Simulation summary

* half-Heusler ScPdSb (F4̄3m): r2SCAN unit-cell volume (Z = 4) 255.1 Å³